{"formula": "LuBiO3", "sg": "Pnma, orthorhombic", "case": "electrons in the conduction band", "xc": "HSE06+SOC", "thermopower at 300 K for a doping level of 1e+18 cm⁻³ [μV K⁻¹]": -608, "thermopower at 300 K for a doping level of 1e+19 cm⁻³ [μV K⁻¹]": -414, "thermopower at 300 K for a doping level of 1e+20 cm⁻³ [μV K⁻¹]": -240, "thermopower at 300 K for a doping level of 1e+21 cm⁻³ [μV K⁻¹]": -94}
{"formula": "YMoN3", "sg": "P21/m, monoclinic", "xc": "r2SCAN meta-GGA", "rms displacement of N along the a axis at 298 K [Å]": 0.085, "r.m.s. amplitude of vibration of nitrogen parallel to the b axis at 298 K [Å]": 0.074, "root mean square atomic displacement (N, ∥ c, 298 K) [Å]": 0.090}
{"formula": "Tl3Nd2AcTe6", "sg": "C2/m, monoclinic", "xc": "r2SCAN+rVV10", "mean Bader charge on thallium atoms [e]": 0.49, "mean Bader charge on neodymium atoms [e]": 1.75, "mean Bader charge on actinium atoms [e]": 1.88, "mean Bader charge on tellurium atoms [e]": -1.14}
{"formula": "LaPd2Sn2", "sg": "P21/m", "xc": "r2SCAN meta-GGA", "ρ × λ (worst axis) [×10⁻¹⁶ Ω m²]": 23.7}
{"formula": "Hf2NbRh", "sg": "P4/mmm", "xc": "r2SCAN meta-GGA", "reflectivity (450 nm) [%]": 46, "reflectivity (550 nm) [%]": 58, "reflectivity (633 nm) [%]": 62, "reflectivity (650 nm) [%]": 62}
{"formula": "ScZn2Ga", "sg": "Cmc21, orthorhombic", "xc": "r2SCAN meta-GGA", "calculated density [g/cm³]": 6.03, "energy above the lowest-energy combination of other phases [meV/atom]": 77, "E_coh per atom [eV/atom]": 2.85, "density of states at the Fermi level [per eV per atom]": 0.32}
{"formula": "GaCrMoO6", "sg": "P42nm", "case": "at 300 K", "xc": "r2SCAN+U", "third- to second-order force ratio F_3/F_2 in percent at classical thermal displacements": 14, "four-phonon percentage of the total scattering rate of heat-carrying phonons": 6, "tunnelling contribution as a percentage of thermal conductivity": 7}
{"formula": "GdRuO4", "sg": "C2/c, monoclinic", "xc": "r2SCAN meta-GGA", "K_0 [GPa]": 164}
{"formula": "RuP3O9", "sg": "P21/c", "xc": "r2SCAN meta-GGA", "average electron effective mass [m₀]": 10.00}
{"formula": "Rb4AuOI", "sg": "Cmcm, orthorhombic", "xc": "r2SCAN+rVV10", "V_zz(O) [×10²¹ V/m²]": 1.17, "EFG asymmetry parameter η at the O site": 0.10, "abs(C_Q) for O [MHz]": 0.722, "highest nuclear quadrupole resonance frequency of oxygen [MHz]": 0.216, "V_zz(I) [×10²¹ V/m²]": -3.50, "EFG asymmetry parameter η at the I site": 0.23}
{"formula": "Sc6Cu2O", "sg": "P21/c, monoclinic", "case": "O 1s core-level photoemission, reference: IrO2, in space group 136", "xc": "r2SCAN meta-GGA", "BE relative to E_F [eV]": 531.59, "chemical shift of the core level [eV]": 1.59, "initial-state contribution to the core-level shift [eV]": 0.88, "final-state relaxation component of ΔBE [eV]": 0.72}
{"formula": "LaOBr (lanthanum oxybromide)", "sg": "P4/nmm, tetragonal", "xc": "r2SCAN meta-GGA", "heat of formation [eV/atom]": -3.29}
{"formula": "Sm2(SeO3)3 (samarium selenite)", "sg": "P-1, triclinic", "xc": "r2SCAN meta-GGA", "Sm 5d electron count per atom (filled states)": 1.1, "barycentre of the filled part of the Sm 5d band referenced to the valence band edge E_v [eV]": -3.28, "Se 4p electron count per atom (filled states)": 2.1, "barycentre of the filled part of the Se 4p band referenced to the valence band edge E_v [eV]": -4.73, "O 2p electron count per atom (filled states)": 4.9, "barycentre of the filled part of the O 2p band referenced to the valence band edge E_v [eV]": -2.50}
{"formula": "Ta3Al2C", "sg": "P4132", "xc": "r2SCAN meta-GGA", "average Bader volume per Ta atom [Å3]": 16.2, "average Bader volume per Al atom [Å3]": 14.1, "average Bader volume per C atom [Å3]": 11.2}
{"formula": "Ba3In2O5F2", "sg": "I4/mmm", "xc": "r2SCAN meta-GGA", "Pugh's ratio B/G": 2.50, "longitudinal acoustic velocity [km s⁻¹]": 4.88, "transverse wave speed c_T [km s⁻¹]": 2.49, "Debye sound velocity v_D [km s⁻¹]": 2.79, "Debye temperature T_D [K]": 325, "minimum phonon thermal conductivity [W/mK]": 0.84}
{"formula": "Pm-3n Cr3Si(100) on I4/mmm Ca2ZnN2(001)", "xc": "r2SCAN+rVV10", "remark": "this method failed a lab check: work of separation", "interface separation energy [J m-2]": 2.26}